DFT results

Within DFT (r2SCAN), monoclinic Al2O3 [C2/m] is found to have a cell volume V of 271.5 Å³ and a number of atoms in the cell of 30.
Within PET-MAD-S 1.6 (machine-learned potential), orthorhombic La6InSn3 [Pmm2] is found to have a conventional cell volume of 322.6 Å³, a number of formula units Z of 1 and a volume per atom of 32.26 Å³.